Calculated properties

r2SCAN predicts that ZrSnB2 (P3m1) has a total spin moment per formula unit of 0.00 μB. r2SCAN gives CFeO2Sr (P4/mmm, No. 123) (remark: another spin order may be lower) a total magnetic moment of 1.82 μB per formula unit. r2SCAN predicts that CuTe2Y (P2/m, No. 10) has a total magnetic moment of 0.00 μB per formula unit. r2SCAN predicts that CaN3SiTi4 (Pmma, No. 51) has a magnetic moment of 0.00 μB per formula unit. r2SCAN gives dolomite-type B2O6SnSr (R-3, No. 148) a net moment of 0.00 μB per formula unit. r2SCAN+rVV10 gives Hf2N2Te (P-3m1, No. 164) a total spin moment of 0.00 μB per formula unit. r2SCAN gives Ca4Hg3Sb (I4/mmm) a net moment per formula unit of 0.00 μB. r2SCAN predicts that Ca2FeAlO5 (tetracalcium aluminoferrite) (P1, No. 1) has a total spin moment per formula unit of 0.00 μB. r2SCAN predicts that perovskite-type YRh3B (Pm-3m) has a total magnetic moment of 0.54 μB per formula unit. r2SCAN+rVV10 gives BiNbSn2 (C2, No. 5) a net magnetic moment of 0.00 μB/formula unit. r2SCAN gives beta-osmium tetraphosphide (P-1, No. 2) a magnetic moment of 0.00 μB per formula unit. PBE predicts that BBa2C2 (I4/mmm, No. 139) has a net moment of 0.00 μB/formula unit. r2SCAN predicts that Zn4AsS2Br (I-4) has a net magnetic moment of 0.00 μB/formula unit. r2SCAN gives Sc2MoC2Cl (P63/mmc) a net moment of 0.00 μB per formula unit. r2SCAN predicts that Zn2FeTaO6 (R3) has a total magnetic moment per formula unit of 0.00 μB. r2SCAN gives Cu2S2Se2SnZn (Fmm2, No. 42) a total magnetic moment of 0.00 μB/formula unit. rev-vdW-DF2 gives MnTe2 (manganese ditelluride) (Cmce, No. 64) (remark: another spin order may be lower) a total spin moment of 2.74 μB per formula unit. SCAN+rVV10 predicts that SSe5Sn2V (P3m1, No. 156) (remark: another spin order may be lower) has a total spin moment of 1.01 μB/formula unit. r2SCAN gives MnMoO4 (manganese molybdate) (P4/nbm, No. 125) (remark: not the ground state) a total magnetic moment of 5.00 μB per formula unit. r2SCAN gives Fe15NiP64 (C2, No. 5) a net magnetic moment of 0.00 μB per formula unit. r2SCAN+rVV10 gives ClHORb2 (P21/m, No. 11) a total magnetic moment of 0.00 μB/formula unit. PBE gives CsHgI (P63/mmc, No. 194) a net magnetic moment of 0.00 μB/formula unit. r2SCAN predicts that AlTaO4 (aluminum tantalate) (C2/m, No. 12) has a total magnetic moment of 0.00 μB per formula unit. r2SCAN gives Ag2GeS2Te (Cc, No. 9) a total magnetic moment of 0.00 μB/formula unit. r2SCAN gives Ge2N4Zr (P-3m1, No. 164) a total spin moment of 0.00 μB per formula unit. r2SCANh predicts that AcCl3 (actinium chloride) (P63/m, No. 176) has a total magnetic moment of 0.00 μB/formula unit. PBEsol gives B4Mn2W (Immm, No. 71) a total spin moment of 3.58 μB per formula unit. PBE+U predicts that Li2MoNi3O8 (P63mc) (remark: another spin order may be lower) has a net moment per formula unit of 4.00 μB. r2SCAN+rVV10 predicts that CaMnO6Si2 (R-3, No. 148) (remark: another spin order may be lower) has a total spin moment per formula unit of 5.0 μB. r2SCAN predicts that H6IrSrTl (F-43m, No. 216) has a net moment of 0.00 μB/formula unit. PBE0 predicts that Be2MgO8P2 (C2/c, No. 15) has a magnetic moment of 0.00 μB/formula unit. r2SCAN+rVV10 predicts that BrHOSn (C2/m, No. 12) has a magnetic moment of 0.00 μB per formula unit.